Calculated properties

Crystal; Symmetry; Functional; Volume [Å³/atom]
ScTb₂Se₃; P3̄m1, #164; r²SCAN; 22.8